With r2SCAN+rVV10, we obtain for B2 RhAl in Pm-3m a unit cell volume of 26.22 Å³ and a number of atoms in the cell of 2.
Calculations on BaSr$_2$Ge$_3$O$_9$ in P4/mmm with DFT-r2SCAN yield a unit cell volume of 170.7 Å³ and a number of atoms in the cell of 15.
With PET-MAD-S 1.6 (machine-learned potential), we obtain for PbCdSn$_2$TeSe$_3$ in Pmmm a unit cell volume of 224.2 Å³, a number of formula units Z of 1 and a volume per atom of 28.02 Å³.
Calculations on In$_2$Al$_2$N$_3$P in Pmm2 with MS2 yield a unit cell volume (Z = 1) of 118.8 Å³.